Formula  Space group  System  Theory  Remark  Result  measured
CsGd2Ag3Se5  Cmcm  -  r²SCAN+rVV10  -  average Bader volume of Cs 35.4 Å3; average Bader volume of Ag 21.7 Å3; average Bader volume of Gd 17.3 Å3; average Bader volume of Se 30.8 Å3  -
orthorhombic RbSr2TaO5  Immm, No. 71  -  HSE06  -  lowest zone-centre optic mode frequency (negative when imaginary) 73.31 cm⁻¹  -
triclinic CdCON2H4Cl2  P-1, No. 2  mobile holes (h⁺)  HSE06 + spin-orbit coupling  The holes are so heavy that they may hop rather than move in bands, which the calculation assumes  thermopower at 300 K for a doping level of 1e+18 cm⁻³ 767 uV/K; thermopower at 300 K for a doping level of 1e+19 cm⁻³ 568 uV/K; thermopower at 300 K for a doping level of 1e+20 cm⁻³ 370 uV/K; thermopower at 300 K for a doping level of 1e+21 cm⁻³ 176 uV/K  -
tetragonal Sc5AsSe4  I4/m, No. 87  -  r2SCAN  -  formation enthalpy -1.8 eV/atom  -
tetragonal BaPr2In2O7  P42/mnm, No. 136  -  r2SCAN  -  rms vibrational amplitude of barium along a single axis at T = 0 K 0.039 Å; rms vibrational amplitude of praseodymium along a single axis at T = 0 K 0.032 Å; rms vibrational amplitude of indium along a single axis at T = 0 K 0.032 Å; rms vibrational amplitude of oxygen along a single axis at T = 0 K 0.061 Å  -
trigonal Sn2ZrS3Se3  P3m1, No. 156  pressurized to 2 GPa  optPBE-vdW  -  atomic volume 24 Å³ per atom  -
trigonal Ba3MgTaNbO9  P3m1, No. 156  -  r2SCAN  -  rms vibrational amplitude of barium along a single axis at T = 0 K 0.035 Å; rms vibrational amplitude of magnesium along a single axis at T = 0 K 0.050 Å; rms vibrational amplitude of tantalum along a single axis at T = 0 K 0.026 Å; rms vibrational amplitude of niobium along a single axis at T = 0 K 0.031 Å; rms vibrational amplitude of oxygen along a single axis at T = 0 K 0.058 Å  -
orthorhombic Mn4GeP  Pnma, No. 62  (001)-oriented surface  r2SCAN  -  surface formation energy 1.5 J m-2  -
SnZrSi2O7  C2  -  MACE-MPA-0 (machine-learned potential)  -  compression modulus 116 GPa  -
FePd8  I4/mmm  -  r2SCAN  metallic, and in good metals electrons carry most of the heat  electronic thermal conductivity at 300 K from the Wiedemann–Franz law (PBEsol) 120 W/m-K; ratio of bulk modulus to shear modulus 2.87; longitudinal wave velocity 4.89 km s⁻¹; vt 2.38 km s⁻¹; average elastic wave velocity vm 2.68 km s⁻¹; Debye temperature 325 K; amorphous limit of the lattice thermal conductivity 0.90 W/m-K  -
trigonal ScMg2Zn3  P-3m1, No. 164  -  r2SCAN  -  formation enthalpy -0.2 eV/atom  -
Sr3Zn3Al8  Immm  -  r2SCAN  -  atomic volume 21 Å³ per atom  -
cubic K6SnI8  Fm-3m, No. 225  -  r²SCAN + spin-orbit coupling  -  spin splitting ΔEVB 0.00 meV; k-linear spin-splitting coefficient of the valence band 0.00 eV Å; conduction-band spin splitting Δc 0.00 meV; conduction band spin splitting parameter αc 0.00 eV Å  -
orthorhombic Y2S3  Pnma, No. 62  electrons as charge carriers  HSE06 + spin-orbit coupling  -  maximum S²σ/τ at 300 K 2.9 ×10¹⁰ W/(m K² s); maximum S²σ/τ at 600 K 8.0 ×10¹⁰ W/(m K² s); maximum S²σ/τ at 900 K 14 ×10¹⁰ W/(m K² s)  -
monoclinic Ag3UBr2Cl6  C2/m, No. 12  -  HSE06  -  largest unsigned sphere-projected magnetic moment among uranium sites 1.08 μ_B  -
Co2Si  Pnma  -  r2SCAN  -  density ρ 7.74 g/cm3; atomization energy per atom 5.02 eV/atom; DOS at EF 0.473 per eV per atom  density 7.28 g/cm³ (273 K)